First-principles data

Within r²SCAN, Y3FeGa3Ge2 (space group P-62m) is found to have a closest Fe–Ga contact distance of 2.60 Å, a closest Ga–Ge contact distance of 2.78 Å and a closest Y–Fe contact distance of 2.83 Å.
SrCa2LaSe4 (space group P2/m) was studied in r2SCAN+rVV10, where its closest Ca–Se contact distance equals 2.96 Å, its closest La–Se contact distance equals 3.04 Å and its closest Sr–Se contact distance equals 3.07 Å.
Tl2PaZr2Se6 (space group C2/m) was studied in r2SCAN+rVV10, where its closest Zr–Se contact distance equals 2.74 Å, its closest Pa–Se contact distance equals 2.83 Å and its closest Tl–Se contact distance equals 3.23 Å.
SrP15 (space group P-1) was studied in r2SCAN+rVV10, where its first-neighbor distance r(P–P) equals 2.17 Å and its closest Sr–P contact distance equals 3.10 Å.
Ta7Mo (space group R-3m) was studied in r²SCAN, where its closest Ta–Mo contact distance equals 2.79 Å and its first-neighbor distance r(Ta–Ta) equals 2.80 Å.
Rh3IrSn4 (space group Pm) was studied in r²SCAN, where its closest Rh–Sn contact distance equals 2.65 Å and its closest Ir–Sn contact distance equals 2.67 Å.
Ca2MnPt3Si4 (space group P-4m2) was studied in r²SCAN, where its closest Pt–Si contact distance equals 2.42 Å, its closest Mn–Si contact distance equals 2.49 Å and its closest Ca–Si contact distance equals 3.13 Å.
CH5N3 (space group P212121) was studied in r2SCAN+rVV10, where its closest H–N contact distance equals 1.02 Å and its closest C–N contact distance equals 1.19 Å.
Within r2SCAN+U, CrTi(PO4)3 (space group P1) is found to have a closest P–O contact distance of 1.51 Å, a closest Cr–O contact distance of 1.78 Å and a closest Ti–O contact distance of 1.90 Å.
Within r²SCAN, Ca2Pt3As (space group R-3m) is found to have a closest Pt–As contact distance of 2.64 Å and a closest Ca–Pt contact distance of 3.07 Å.
Within r²SCAN, Sc3MoMn8 (space group P1) is found to have a first-neighbor distance r(Mn–Mn) of 2.45 Å, a closest Mo–Mn contact distance of 2.87 Å and a closest Sc–Mn contact distance of 2.87 Å.
Within r²SCAN, Pt2InGe2 (space group C2/m) is found to have a first-neighbor distance r(Ge–Ge) of 2.52 Å, a closest Pt–Ge contact distance of 2.53 Å and a closest Pt–In contact distance of 2.82 Å.
La4Mn2As5 (space group P-3m1) was studied in r2SCAN+rVV10, where its closest Mn–As contact distance equals 2.51 Å and its closest La–As contact distance equals 3.02 Å.
Within r2SCAN+rVV10, Ba7AuSb2O2 (space group I4/mmm) is found to have a closest Ba–O contact distance of 2.65 Å, a closest Ba–Sb contact distance of 3.51 Å and a closest Ba–Au contact distance of 3.75 Å.
Within r²SCAN, PtSi (space group P63/mmc) is found to have a closest Pt–Si contact distance of 2.52 Å.
Within r²SCAN, V4AlC3 MAX phase (space group P63/mmc) is found to have a closest V–C contact distance of 1.98 Å and a closest V–Al contact distance of 2.74 Å.